DFT results

Formula & Symmetry & Theory & Result & measured \\
\hline
C$_{10}$H$_8$N$_2$OS$_2$ & P$\bar{1}$, #2 & r2SCAN+rVV10 & formation energy relative to the convex hull 285 meV atom⁻¹; E$_{coh}$ 4.98 eV atom⁻¹; crystallographic density D$_x$ 1.63 g/cm³ & - \\
AuCs$_3$S$_2$ & R$\bar{3}$c, #167 & r2SCAN+rVV10 & formation energy relative to the convex hull 0.0 meV atom⁻¹; E$_{coh}$ 3.18 eV atom⁻¹; crystallographic density D$_x$ 4.65 g/cm³; formation energy E$_f$ calculated with spin–orbit coupling (SOC) -1.128 eV atom⁻¹ & - \\
Al$_5$Po$_3$Sb$_3$ & Pmm2, #25 & r2SCAN+rVV10 & formation energy relative to the convex hull 10 meV atom⁻¹; E$_{coh}$ 3.38 eV atom⁻¹; crystallographic density D$_x$ 5.37 g/cm³; formation energy E$_f$ calculated with spin–orbit coupling (SOC) -0.192 eV atom⁻¹ & - \\
B$_8$O & C2/m, #12 & r²SCAN & formation energy relative to the convex hull 23 meV atom⁻¹; E$_{coh}$ 6.38 eV atom⁻¹; crystallographic density D$_x$ 2.56 g/cm³ & - \\
CuNpRbS$_3$ & Cmcm, #63 & r²SCAN & formation energy relative to the convex hull 0.0 meV atom⁻¹; E$_{coh}$ 4.53 eV atom⁻¹; crystallographic density D$_x$ 5.33 g/cm³; formation energy E$_f$ calculated with spin–orbit coupling (SOC) -1.545 eV atom⁻¹ & - \\
F$_{12}$Fr$_2$KV$_3$ & R$\bar{3}$, #148 & r2SCAN+U & formation energy relative to the convex hull 0.0 meV atom⁻¹; crystallographic density D$_x$ 4.62 g/cm³; formation energy E$_f$ calculated with spin–orbit coupling (SOC) -3.214 eV atom⁻¹ & - \\
Au$_2$Cs$_3$O$_4$ & C2, #5 & r²SCAN & formation energy relative to the convex hull 0.0 meV atom⁻¹; E$_{coh}$ 3.24 eV atom⁻¹; crystallographic density D$_x$ 6.60 g/cm³; formation energy E$_f$ calculated with spin–orbit coupling (SOC) -1.002 eV atom⁻¹ & - \\
BaSe$_3$Si & C2/m, #12 & r2SCAN+rVV10 & formation energy relative to the convex hull 22 meV atom⁻¹; E$_{coh}$ 4.36 eV atom⁻¹; crystallographic density D$_x$ 4.72 g/cm³ & - \\
BaS$_3$Sn & Cmcm, #63 & r2SCAN+rVV10 & formation energy relative to the convex hull 80 meV atom⁻¹; E$_{coh}$ 4.28 eV atom⁻¹; crystallographic density D$_x$ 4.79 g/cm³; formation energy E$_f$ calculated with spin–orbit coupling (SOC) -1.289 eV atom⁻¹ & BaS3Sn (monoclinic): density = 4.14 g/cm³ (experimental) \\
AuLa$_2$ScTe$_5$ & Cmc2$_1$, #36 & r2SCAN+rVV10 & formation energy relative to the convex hull 37 meV atom⁻¹; E$_{coh}$ 4.66 eV atom⁻¹; crystallographic density D$_x$ 7.18 g/cm³; formation energy E$_f$ calculated with spin–orbit coupling (SOC) -1.433 eV atom⁻¹ & - \\
Br$_2$ClInSn & Imm2, #44 & r2SCAN+rVV10 & formation energy relative to the convex hull 47 meV atom⁻¹; E$_{coh}$ 2.96 eV atom⁻¹; crystallographic density D$_x$ 4.89 g/cm³; formation energy E$_f$ calculated with spin–orbit coupling (SOC) -0.871 eV atom⁻¹ & - \\
B$_7$CsLi$_4$Na$_2$O$_{14}$ & P$\bar{1}$, #2 & r²SCAN & formation energy relative to the convex hull 0.0 meV atom⁻¹; E$_{coh}$ 5.81 eV atom⁻¹; crystallographic density D$_x$ 2.76 g/cm³ & - \\